Cr3Si-type AlMo3 / DFT-r2SCAN / vibrational Helmholtz energy A_vib at 50 K 43 meV/atom / vibrational Helmholtz energy A_vib at 100 K 41 meV/atom / vibrational Helmholtz energy A_vib at 200 K 30 meV/atom / vibrational Helmholtz energy A_vib at 298 K 8 meV/atom / vibrational Helmholtz energy A_vib at 600 K -98 meV/atom / vibrational Helmholtz energy A_vib at 1000 K -299 meV/atom
Cu2MgO4 (space group R3m, No. 160) / DFT-r2SCAN / vibrational Helmholtz energy A_vib at 50 K 67 meV/atom / vibrational Helmholtz energy A_vib at 100 K 66 meV/atom / vibrational Helmholtz energy A_vib at 200 K 60 meV/atom / vibrational Helmholtz energy A_vib at 298 K 46 meV/atom / vibrational Helmholtz energy A_vib at 600 K -33 meV/atom / vibrational Helmholtz energy A_vib at 1000 K -193 meV/atom
Cu2Al2TeSe3 (space group C2) / DFT-r2SCAN / vibrational Helmholtz energy A_vib at 50 K 32 meV/atom / vibrational Helmholtz energy A_vib at 100 K 28 meV/atom / vibrational Helmholtz energy A_vib at 200 K 8 meV/atom / vibrational Helmholtz energy A_vib at 298 K -23 meV/atom / vibrational Helmholtz energy A_vib at 600 K -159 meV/atom / vibrational Helmholtz energy A_vib at 1000 K -400 meV/atom
B2Fe5P (space group I4/mcm, No. 140) / DFT-r2SCAN / vibrational Helmholtz energy A_vib at 50 K 59 meV/atom / vibrational Helmholtz energy A_vib at 100 K 58 meV/atom / vibrational Helmholtz energy A_vib at 200 K 49 meV/atom / vibrational Helmholtz energy A_vib at 298 K 32 meV/atom / vibrational Helmholtz energy A_vib at 600 K -57 meV/atom / vibrational Helmholtz energy A_vib at 1000 K -232 meV/atom